1. radium lead titanium oxide (Ra2PbTiO6) (P4mm, No. 99): DFT-HSE06 calculated VBM–CBM gap 2.1 eV
2. cesium molybdenum chloride (CsMoCl6) (R3m, No. 160): DFT-HSE06 calculated VBM–CBM gap 1.4 eV